SnGeMoSiO6 [R3] by rVV10 => magnetic moment per atom 0.2 μ_B/atom
Zn2FeSc3 [P4/mmm] by r2SCAN meta-GGA => magnetic moment per atom 0.1 μ_B/atom
B19 PtTi [Pmma] by DFT-LDA => magnetic moment per atom 0.0 μ_B/atom
MgMn2Te4 [Fd-3m] by r2SCAN+rVV10 => magnetic moment per atom 1.1 μ_B/atom
VSn2 [P6222] by GGA-PBEsol => magnetic moment per atom 0.1 μ_B/atom